Calculated properties

W$_{5}$S$_{6}$Se$_{4}$ (space group Cm) by PBE+D3(BJ) -> cell volume V (30 atoms) 554.7 Å³
δ-tungsten mononitride (space group P-6m2) by rSCAN -> cell volume V 20.23 Å³, number of formula units Z 1, volume per atom 10.12 Å³
Ba-Zn-Ga compound Ba$_{2}$ZnGa (space group P4/mmm) by r²SCAN -> cell volume V (4 atoms) 135.9 Å³, volume per atom 33.98 Å³
Cu$_{9}$O$_{8}$(O$_{2}$) (space group P-1) by r²SCAN+U+rVV10 -> cell volume V (19 atoms) 188.1 Å³